According to r²SCAN, tetragonal molybdenum monoboride (space group I4₁/amd) has a single-axis rms displacement u_rms (Mo, 0 K) of 0.029 Å and a single-axis rms displacement u_rms (B, 0 K) of 0.054 Å.